Calculated properties

r2SCAN predicts that Ca₂InVO₆ (space group No. 123) has a unit cell volume of 123.8 Å³ and a number of atoms in the cell of 10. r2SCAN+rVV10 gives RbInThBr₆ (space group No. 163) a unit cell volume (Z = 2) of 737.5 Å³. r2SCAN predicts that Ca₄GeTe₅ (space group No. 79) has a conventional cell volume of 637.4 Å³ and a number of formula units Z of 2. r2SCAN+rVV10 predicts that Sr3TiNb4O15 (space group Pc) has a volume of the unit cell of 610.9 Å³ and a number of atoms in the cell of 46. PBE+U gives Ag₄MnO₃ (space group No. 40) a conventional cell volume (Z = 4) of 506.9 Å³. r2SCAN gives ZnGa₂GeO₆ (space group No. 146) a unit-cell volume (hexagonal axes) of 293.7 Å³ and a number of atoms in the cell of 30. LDA gives BaCa₂ZnO₄ (space group No. 65) a unit cell volume of 218.8 Å³ and a number of formula units Z of 2. r2SCAN predicts that Sr₂AuAs (space group No. 225) has a volume of the unit cell (Z = 4) of 441.7 Å³. HSE06+D3 predicts that NaYbP₂S₆ (space group No. 2) has a volume of the unit cell of 414.4 Å³ and a number of formula units Z of 2. PET-OMat-S (machine-learned potential) predicts that Hf₂Zr₃N₅ (space group No. 12) has a unit cell volume of 239.0 Å³ and a number of formula units Z of 2. r2SCAN+U gives Ni6Fe2O9 (space group P-31m) a unit cell volume of 164.1 Å³ and a number of formula units Z of 1. PET-OMat-S (machine-learned potential) predicts that RbKNaP (space group No. 186) has a volume of the conventional unit cell of 268.9 Å³, a number of atoms in the cell of 8 and a volume per atom of 33.61 Å³. PET-OMat-S (machine-learned potential) gives Cu₄Ga₂O₇ (space group No. 194) a volume of the unit cell of 293.8 Å³ and a number of formula units Z of 2. r2SCAN gives Nb₃Ni₆Al₂ (space group No. 229) a conventional cell volume (44 atoms) of 570.7 Å³ and a volume per atom of 12.97 Å³. OFR2 gives gallium phosphide (GaP) (space group No. 107) a unit cell volume of 70.98 Å³, a number of atoms in the cell of 4 and a volume per atom of 17.74 Å³. HSE06 predicts that Ra2TiO4 (space group P21/c) has a volume of the unit cell of 532.3 Å³, a number of formula units Z of 4 and a volume per atom of 19.01 Å³.